DFT results

According to r²SCAN, Al1 Ba2 C4 Li1 N8 (P2₁2₁2₁, #19) has an elastic modulus c44 of 24.7 GPa, an elastic modulus c55 of 20.1 GPa and an elastic modulus c66 of 24.7 GPa.

According to r²SCAN, La8AuIn2 (C2/m) has an elastic modulus c44 of 19.0 GPa, an elastic modulus c55 of 10.1 GPa, an elastic modulus c66 of 16.5 GPa, an elastic modulus c15 of -3.3 GPa, an elastic modulus c25 of 4.9 GPa and an elastic modulus c35 of -5.0 GPa.

According to r²SCAN, La1 P1 Rh2 Sn1 (P4/nmm, #129) has an elastic modulus c11 of 192 GPa, an elastic modulus c12 of 97.4 GPa, an elastic modulus c13 of 130 GPa, an elastic modulus c33 of 185 GPa, an elastic modulus c44 of 67.7 GPa and an elastic modulus c66 of 66.5 GPa.

At the r2SCAN+U level, O4 V1 W1 (Pna2₁, #33) shows an elastic modulus c44 of 143 GPa, an elastic modulus c55 of 200 GPa and an elastic modulus c66 of 95.3 GPa.

At the r2SCAN+rVV10 level, S1 Sb1 Y3 (Cmcm, #63) shows an elastic modulus c44 of 30.8 GPa, an elastic modulus c55 of 51.6 GPa and an elastic modulus c66 of 66.8 GPa.

At the r²SCAN level, Pt4Cu (I4/m) shows an elastic modulus c11 of 315 GPa, an elastic modulus c12 of 202 GPa, an elastic modulus c13 of 230 GPa, an elastic modulus c33 of 297 GPa, an elastic modulus c44 of 89.7 GPa and an elastic modulus c66 of 70.9 GPa.

According to r²SCAN, Ag5VS4Cl2 (Amm2) has an elastic modulus c11 of 68.3 GPa, an elastic modulus c12 of 41.7 GPa, an elastic modulus c13 of 40.6 GPa, an elastic modulus c22 of 69.9 GPa, an elastic modulus c23 of 50.6 GPa and an elastic modulus c33 of 65.0 GPa.

At the r²SCAN level, As4 Hf1 Pd4 Ti1 Zr1 (Pm, #6) shows an elastic modulus c44 of 54.9 GPa, an elastic modulus c55 of 52.3 GPa, an elastic modulus c66 of 69.2 GPa, an elastic modulus c15 of 2.0 GPa, an elastic modulus c25 of 0.8 GPa and an elastic modulus c35 of 6.7 GPa.